Simulation summary

Compound  Space group  Case  Theory  Remark  Result
tetragonal SiTiN₂O  I4mm  -  AM05  -  lowest optical phonon at the zone centre (negative if imaginary) 230.4 cm⁻¹
Mo3C  P4/nmm  (110) surface  PBEsol  -  surface energy 2.28 J/m²
monoclinic CoNi₃Si₄  Pm  (011) surface  r²SCAN  on the first side of (011), O next to Si, H to Co and Ni  energy of H2O's fragments side by side in r2SCAN -1.63 eV
monoclinic Ca₂MnSbO₆  P2₁/m  v_Ca migration, ion charge: 2, path: the easiest  r²SCAN+U on a learned potential's paths  -  migration barrier 2.48 eV
La2Zn4AlGe3  P-4m2  -  r²SCAN  -  reflectance (450 nm) 57 %; reflectance (550 nm) 56 %; reflectance (633 nm) 55 %; reflectance (650 nm) 55 %
TiOBr  Pmmn  at 600 K  r²SCAN+U+rVV10  -  lattice thermal conductivity (a) 4.8 W/(m K); lattice thermal conductivity (b) 6.9 W/(m K); lattice thermal conductivity (c) 0.59 W/(m K)
trigonal TiNbAlC  P3̄m1  -  r²SCAN  -  absorption of a small sphere in water (400 to 700 nm) 13 μm²/μm³; absorption of a small sphere in water (700 to 1350 nm) 5.2 μm²/μm³
tetragonal ordered ZnSn₀.₅Si₀.₅P₂  I4̄  -  r²SCAN  -  mean on site force constant (Zn) 111 N/m; mean on site force constant (Sn) 200 N/m; mean on site force constant (Si) 235 N/m; mean on site force constant (P) 191 N/m
cubic MnRuNiGa  F4̄3m  -  HSE06  doubtful: it includes the strain energy of another functional's geometry  energy of formation -0.40 eV per atom
largely disordered Mg on amorphous HfSiO4 with 4.5 O/nm² between them  -  -  r²SCAN  a learned potential made the glass  work function of the parted electrode 3.494 eV
rhombohedral ZnIn₄P₄S  R3m  (112̄0) surface, terminated by ZnIn₄P₄S over ZnIn₄P₄S, from the bulk band edges  HSE06  -  surface electron affinity 4.06 eV
CsCl-type PrZn  -  -  r²SCAN  -  unscreened plasma energy of free electrons 4.43 eV; lowest plasmon 12.03 eV; plasmonic quality −ε1/ε2 at 633 nm 0.11; sunlight absorbed by an opaque piece 42 %; daylight through a 10 nm film 22 %; mean interband ε2 from 800 to 2500 nm 26